* orthorhombic Al<sub>4</sub>GeO<sub>4</sub> in Cmc2<sub>1</sub>, No. 36: r²SCAN unit cell volume 557.8 Å³, number of formula units Z 4, volume per atom 15.49 Å³
* orthorhombic O<sub>4</sub>TiW in Pmn2<sub>1</sub>, No. 31: GGA-PBEsol unit-cell volume 129.1 Å³, number of atoms in the cell 12, volume per atom 10.76 Å³
* tetragonal HfPa in P4/mmm, No. 123: r²SCAN unit cell volume 47.72 Å³, number of formula units Z 1
* trigonal Mo<sub>4</sub>Ta<sub>3</sub>W<sub>2</sub> in P-3m1, No. 164: GGA-PBEsol unit cell volume 144.5 Å³, number of atoms in the cell 9, volume per atom 16.05 Å³
* K3B6O10Br in R3m: vdW-DF2 unit cell volume (hexagonal axes) 819.0 Å³, number of formula units Z 3, volume per atom 13.65 Å³
* cubic AlCo<sub>3</sub> in Pm-3m, No. 221: PET-OMat-S (machine-learned potential) cell volume V (Z = 1) 45.58 Å³
* monoclinic Hf<sub>2</sub>S<sub>2</sub>Se<sub>3</sub>Te<sub>3</sub>Zr<sub>2</sub> in Pm, No. 6: r2SCAN+D3(BJ)-ATM unit cell volume 330.4 Å³, number of atoms in the cell 12, volume per atom 27.54 Å³
* monoclinic Cu<sub>3</sub>F<sub>8</sub>Rb<sub>2</sub> in C2/m, No. 12: r²SCAN unit-cell volume 425.1 Å³, number of formula units Z 2
* LiTaO3 in Cmcm: GGA-PBEsol unit cell volume (20 atoms) 278.6 Å³
* SO3I3Cl in P21: HSE06+D3 unit cell volume 435.7 Å³, number of formula units Z 2
* K2ClBr in R-3m: PET-MAD-S 1.6 (machine-learned potential) cell volume (hexagonal axes) 402.0 Å³, number of formula units Z 3
* C14 YOs2 in P63/mmc: r²SCAN unit cell volume 214.4 Å³, number of formula units Z 4, volume per atom 17.87 Å³
* tetragonal TiV<sub>3</sub> in P4/nmm, No. 129: revTPSS unit cell volume (Z = 2) 112.2 Å³, volume per atom 14.03 Å³
* orthorhombic AgHg<sub>3</sub>Nb<sub>6</sub> in Amm2, No. 38: PET-MAD-S 1.6 (machine-learned potential) unit cell volume (20 atoms) 375.4 Å³, volume per atom 18.77 Å³
* rhombohedral Cu<sub>2</sub>GaSr in R-3m, No. 166: PBE+D3(BJ) cell volume (hexagonal axes) 244.1 Å³, number of atoms in the cell 12
* orthorhombic AgInSb in Ima2, No. 46: PET-OMAD-S (machine-learned potential) unit-cell volume 270.6 Å³, number of formula units Z 4
* orthorhombic Cd<sub>3</sub>MgS<sub>4</sub> in Amm2, No. 38: PET-MAD-S 1.6 (machine-learned potential) cell volume 394.6 Å³, number of formula units Z 2
* hexagonal Te<sub>3</sub>ZnZr in P6<sub>3</sub>/mmc, No. 194: r2SCAN+rVV10 unit cell volume 326.4 Å³, number of atoms in the cell 10
* tetragonal BaCPd<sub>2</sub>Se in P4mm, No. 99: PET-MAD-S 1.6 (machine-learned potential) volume of the conventional unit cell 99.37 Å³, number of atoms in the cell 5, volume per atom 19.87 Å³
* rhombohedral Co<sub>7</sub>Ge<sub>2</sub>Si<sub>16</sub> in R-3m, No. 166: r²SCAN cell volume (hexagonal axes, 75 atoms) 1024 Å³
* triclinic FLaMn<sub>3</sub>O<sub>23</sub>Se<sub>8</sub> in P1, No. 1: HSE06 cell volume 578.9 Å³, number of formula units Z 1, volume per atom 16.08 Å³
* cubic BiN<sub>2</sub>SbSr<sub>6</sub> in Fm-3m, No. 225: GGA-PBEsol volume of the conventional unit cell 1100 Å³, number of atoms in the cell 40
* CsCl-type CsI in Pm-3m: PW91 cell volume V (2 atoms) 100.9 Å³
* γ′-Fe<sub>3</sub>NPd: SCAN cell volume (5 atoms) 56.62 Å³